Task: estimate the r2SCAN, quasi-harmonic to first order result for Ca4Ta2O9 in P-3c1.
Answer: r2SCAN-calculated average linear thermal expansivity at T = 300 K 8.0 ppm/K, mean α_L (r²SCAN, 300–1000 K) 9.4 ppm/K, Grüneisen γ (300 K, r²SCAN) 1.24 and α_V B_T (300 K, r²SCAN) 2.97 MPa/K

Q: What does r2SCAN, quasi-harmonic to first order give for FeSi-type OsSi?
A: The r2SCAN-calculated average linear thermal expansivity at T = 300 K is 4.3 ppm/K, the mean α_L (r²SCAN, 300–1000 K) is 4.7 ppm/K, the Grüneisen γ (300 K, r²SCAN) is 1.08 and the α_V B_T (300 K, r²SCAN) is 2.86 MPa/K.